Calculated properties

Compound; Space group; Case; Theory; max. atomic spin moment m_s [Bohr magnetons]
MnRuBr6; C2/m; -1.6% biaxial strain in the (010) plane; HSE06 hybrid DFT; 4.513
Rb2Li2ThO4; C2/m; Ta substituting for Th, 25% Ta; HSE06 hybrid DFT; 0.293